Calculations on a neutral Co vacancy (site 2 of 3) in Fe5Co3B8 (Pm) (32-atom cell) with vdW-DF-C09 yield a DOS within ~0.4 eV of E_F of 0.678 states/eV per atom, an electron spin polarization in an energy window around E_F of -43.01 %, a total spin moment m_s of the cell of 10.82 Bohr magnetons and a maximum local spin moment of 1.494 Bohr magnetons.

With r2SCAN with HSE06 band edges, we obtain for an oxygen vacancy defect in AgCoO₂ (P6₃/mmc) (4e position (0, 0, 0.09), grown under conditions most conducive to this defect) (remark: further charges may be stable) an E_f(q = 0, E_F = E_VBM) of 2.38 eV.

With r2SCAN, we obtain for CaO₃Rh (P6₃22) a maximum integrated spin magnetization within an atomic sphere of 0.56 Bohr magnetons.

Calculations on holes in BaAgScSe2S (Cmcm) with HSE06+SOC yield a peak relaxation-time-normalized power factor at room temperature with S at least 100 μV K⁻¹ in absolute value of 3.7 ×10¹⁰ W/(m K² s).

With r2SCAN, we obtain for the (100) surface of VMnFeSi (F-43m) (ending in MnFe over VSi) a vacuum work function of 4.06 eV.

With B3LYP, we obtain for Ca₅FO₁₂P₃ (P6₃/m) a calculated minimum vertical gap between the valence and conduction bands of 7.68 eV.

With r2SCAN, we obtain for MgNi2Sb (Fm-3m) a shear modulus G of 45.9 GPa, an E of 123 GPa, a Poisson's ratio ν of 0.34, a theoretical density of 7.67 g/cm^3, a B of 128 GPa and an A^U of 2.2.

Calculations on Au8Zn2Ga (C2/m) with r2SCAN yield an average Bader charge of Au of -0.27 e, an average Bader charge of Zn of 0.68 e and an average Bader charge of Ga of 0.78 e.

With r2SCAN, we obtain for FLaTe (P6₃/mmc) a K/μ of 1.82, a P-wave velocity V_P of 4.41 km s⁻¹, a sound velocity v_T (shear mode) of 2.48 km s⁻¹, a Debye velocity of 2.76 km s⁻¹, a T_Debye of 284 K and a lower limit of lattice thermal conductivity of 0.62 W/(m K).

With r2SCAN, we obtain for BiO₁₉Ta₇ (P-6c2) an elastic stiffness constant C11 of 255 GPa, an elastic stiffness constant C12 of 251 GPa, an elastic stiffness constant C13 of 101 GPa, an elastic stiffness constant C33 of 392 GPa and an elastic stiffness constant C44 of 76.5 GPa.

Calculations on GeLi₂O₅Ti (P4/nmm) with r2SCAN+U yield a bulk modulus K of 103 GPa.

Calculations on substitutional silicon on the gallium site in Ga₇InN₈ (Cm) (4b position, fractional coordinates 0.25, 0.25, 0.5) with r2SCAN with HSE06 band edges (remark: further charges may be stable) yield a (+/0) CTL above the VBM of 2.67 eV and a (+/0) CTL below the CBM of 0.02 eV.

Calculations on F₈IRb (P4/nmm) with r2SCAN yield a Rb 4p electron count per atom (filled states) of 6.0, a normalized first moment of the occupied Rb 4p projected density of states about the VBM of -6.26 eV, an I 5p electron count per atom (filled states) of 1.3, a normalized first moment of the occupied I 5p projected density of states about the VBM of -6.16 eV, a F 2p electron count per atom (filled states) of 5.5 and a normalized first moment of the occupied F 2p projected density of states about the VBM of -2.02 eV.

With r2SCAN, we obtain for La2Pd3Al4Si (P-4m2) a ΔE_f of -0.81 eV atom⁻¹.

Calculations on Cl₄CsK₂Rb (P2/m) with r2SCAN yield a calculated bandgap of 5.55 eV.

With r2SCAN, we obtain for full-Heusler GeMnRh₂ an avg. imaginary dielectric constant from band-to-band transitions (800–2500 nm) of 17.7, a volume-normalized absorption cross-section of a small spherical particle in water, averaged over λ = 700–1350 nm of 7.0 μm² per μm³ and a volume-normalized absorption cross-section of a small spherical particle in water, averaged over λ = 400–700 nm of 14.1 μm² per μm³.